Computed values

crystal  symmetry  case  method  zero-frequency dielectric constant ε(0) given to AMSET  effective polar phonon frequency in energy units [meV]
Ag2MgGeTe4  I-42m  -  phonons at Γ and the response to a field (r2SCAN)  12.4  22
Ga₂Cu₂SeS₃  C2, #5  temperature: 900, bands: hse06, carriers: holes, doping: 19  phonons at Γ and the response to a field (r2SCAN)  10.2  38